When KTi₃Bi₃Te [No. 166] is calculated with r²SCAN, the mass density is 7.27 g/cm3, the energy above the convex hull of competing phases is 38 meV per atom, the crystal binding energy relative to isolated atoms is 3.48 eV per atom and the DOS at E_F is 0.39 per eV per atom.
When CaHgZnTe3 [P3m1] is calculated with LDA, the reciprocal of the direction-averaged inverse hole effective mass is 0.267 mₑ.
When Tl₃PbF₅ [No. 129] is calculated with r²SCAN+rVV10, the magnetic moment per atom is 0.00 μ_B/atom.
We ran PBEsol on ordered Rb₀.₅K₀.₅Cl [No. 123] and found that its mass density is 2.464 g/cm3, its ⟨d_NN⟩ is 3.205 Å, its average distance from K to its 6 nearest neighbors is 3.205 Å and its average distance from Rb to its 6 nearest neighbors is 3.205 Å. As measured, Rb0.5K0.5Cl (alloy, rock salt, Fm-3m) has a density of 2.434 g/cm³ (300 K, X-ray density).
We ran r²SCAN+rVV10 on S₃O₈ [No. 8] and found that its magnetic moment per atom is 0.00 μ_B/atom.
We ran PBE on HoNbBS [No. 186] and found that its bulk modulus K is 132 GPa.
When NaNi₂S₃ [No. 164] is calculated with r²SCAN, the theoretical VBM–CBM gap is 0.54 eV.
When Na2TiS3 [Imm2] is calculated with G0W0 from r²SCAN, the G0W0-corrected r2SCAN minimum direct band gap is 2.75 eV and the E_g,dir − E_g (G0W0 on r2SCAN) is 0.00 eV.
We ran GFN1-xTB (tight binding) on ordered Sn₀.₁₂₅Si₀.₈₇₅ [No. 6] ((100) biaxial strain, ε = -0.75%) and found that its frequency of the lowest Γ-point optical mode (negative values denote imaginary frequencies) is 40.21 cm-1.
We ran PBEsol+DMFT at 600 K with a fixed double counting on CrFe₂AlGe₂ [No. 65] (double counting: fixed, kelvin: 600) and found that its DMFT magnetic-ion character of the band-edge states (lesser of the two edge values, 0 if there is no gap or a broad band defines it) is 0.0 %.
We ran r²SCAN on TaWSi [P3m1] and found that its atomic volume is 16.6 Å³/atom.
When Sr₂NI [No. 166] is calculated with r²SCAN, the bulk modulus K is 46 GPa.